First-principles data

At the r²SCAN level, V₈CN₂ (C2/m, No. 12) shows an elastic tensor component C44 of 85.9 GPa, an elastic tensor component C55 of 111 GPa, an elastic tensor component C66 of 96.4 GPa, an elastic tensor component C15 of -20.2 GPa, an elastic tensor component C25 of 18.8 GPa and an elastic tensor component C35 of -11.2 GPa. According to MACE-MPA-0 (machine-learned potential), HfZr₃Sn₂N₂ (P3m1, No. 156) has a stiffness matrix element C44 of 88.15 GPa, a ν_VRH of 0.300, a longitudinal sound velocity vl (polycrystalline) of 5.535 km s⁻¹, an aggregate shear-wave velocity VS of 2.957 km s⁻¹ and an elastic Debye temperature θD of 380.6 K.